Calculated properties

Within r2SCAN+rVV10, In2UCl4F2 in C2/m, monoclinic is found to have a hull distance of 71 meV per atom, a cohesive energy of the solid of 4.17 eV/atom, a calculated density of 4.74 g/cm³ and a formation enthalpy with spin-orbit coupling of -2.135 eV/atom. Within r2SCAN, FrRb2PtO4 in Immm, orthorhombic is found to have a hull distance of 0.0 meV per atom, a calculated density of 6.15 g/cm³ and a formation enthalpy with spin-orbit coupling of -1.193 eV/atom. Within r2SCAN+U, Li4CuP6O18 in P1, triclinic is found to have a hull distance of 37 meV per atom and a calculated density of 2.40 g/cm³. Mn2Nb2O7 in C2/m was studied in r2SCAN+U, where its hull distance equals 46 meV per atom and its calculated density equals 4.32 g/cm³. Within r2SCAN+rVV10, Rb3TlCe2Se6 in C2/m is found to have a hull distance of 27 meV per atom, a cohesive energy of the solid of 4.07 eV/atom, a calculated density of 5.16 g/cm³ and a formation enthalpy with spin-orbit coupling of -1.583 eV/atom. Within r2SCAN+U, LiHgPu2O8 in Cmmm, orthorhombic is found to have a hull distance of 127 meV per atom and a calculated density of 8.19 g/cm³. MnB2I8 in C2/m, monoclinic was studied in r2SCAN+U+rVV10, where its hull distance equals 52 meV per atom, its calculated density equals 4.54 g/cm³ and its formation enthalpy with spin-orbit coupling equals -0.214 eV/atom. C6H2Br2N2O in P212121, orthorhombic was studied in r2SCAN+rVV10, where its hull distance equals 489 meV per atom, its cohesive energy of the solid equals 4.92 eV/atom and its calculated density equals 2.59 g/cm³. Within r2SCAN+U+rVV10, CrF5 in P21, monoclinic is found to have a hull distance of 0.0 meV per atom and a calculated density of 3.20 g/cm³. Na2AgNpO6 in C2/m, monoclinic was studied in r2SCAN, where its hull distance equals 65 meV per atom, its cohesive energy of the solid equals 4.49 eV/atom, its calculated density equals 5.80 g/cm³ and its formation enthalpy with spin-orbit coupling equals -1.885 eV/atom. Within r2SCAN+U, AcScNpO6 in P-31c is found to have a hull distance of 0.0 meV per atom and a calculated density of 7.11 g/cm³. Within r2SCAN, Na5CoO2Te in P4/mmm is found to have a hull distance of 0.0 meV per atom, a cohesive energy of the solid of 3.24 eV/atom, a calculated density of 3.02 g/cm³ and a formation enthalpy with spin-orbit coupling of -1.232 eV/atom.